Simulation summary

Calculations on ReRb3F8 (space group P6_3mc) with r2SCAN yield a Re-projected spin moment magnitude from a calculation with spin-orbit coupling of 0.96 Bohr magnetons and a total spin moment (SOC included) of 1.97 μB per formula unit.